First-principles data

Crystal & Symmetry & System & Functional & Result \\
\hline
Ti3Nd2O9 & C2/m & - & DFT (r2SCAN) & energy relative to competing phases 26 meV atom⁻¹ \\
half-Heusler lanthanum platinum bismuthide & - & - & DFT (r2SCAN) & E_form -1.17 eV per atom \\
ordered In0.5Al0.5P0.5As0.5 & Pmm2 & under biaxial strain of -1% in the (001) plane & HSE06@PBE & calculated lowest direct bandgap 1.851 eV \\
Pb3SnGe4 & P3m1 & - & DFT (PBE) & calculated band-gap energy 0.00 eV \\